DFT results

rVV10 gives GeBi4STe6 (P-3m1) a unit cell volume (12 atoms) of 400.4 Å³.